{"compound": "SnGe5", "space_group": "Pmm2", "system": "neutral Ge-on-Sn antisite, 24-atom cell, Sn-rich", "method": "DFT-LDA", "defect formation energy [eV]": -0.2}
{"compound": "HfTi7C2N2", "space_group": "No. 25", "system": "v(C)^× defect (site 1 of 2), relative to the pure elements, supercell of 36 atoms", "method": "GGA-PBEsol", "defect formation energy [eV]": 2.7}
{"compound": "HfZr3P4", "space_group": "No. 221", "system": "v(Zr)^× defect, relative to the pure elements, supercell of 32 atoms", "method": "r²SCAN", "remark": "doubtful", "defect formation energy [eV]": 2.9}
{"compound": "AgBrCl", "system": "neutral Cl vacancy in a sheet, 36-atom cell, from the pure elements", "method": "r2SCAN+SOC", "remark": "doubtful: it includes the strain energy of another functional's geometry", "defect formation energy [eV]": 0.9}
{"compound": "Ti2CoNi2Si4", "space_group": "No. 164", "system": "Co(Ti)^× defect, relative to the pure elements, supercell of 36 atoms", "method": "HSE", "remark": "doubtful: it includes the strain energy of another functional's geometry", "defect formation energy [eV]": 1.0}
{"compound": "Mg3ZnS4", "space_group": "No. 215", "system": "v(S)^× defect, S-rich", "method": "r²SCAN", "defect formation energy [eV]": 4.5}
{"compound": "strontium stannate (SrSnO3)", "space_group": "No. 74", "system": "v(O)^× defect, 8g (0.25, 0.04, 0.25), oxygen-rich growth", "method": "r²SCAN", "remark": "Another defect let the crystal relax to a form that is 3 meV per atom lower, so the crystal is unstable at 0 K, and these numbers are for the undistorted form", "defect formation energy [eV]": 4.7}
{"compound": "Ba2YAuO6", "space_group": "No. 225", "system": "v(O)^× defect, relative to the pure elements, supercell of 40 atoms", "method": "r2SCAN+rVV10", "defect formation energy [eV]": 1.9}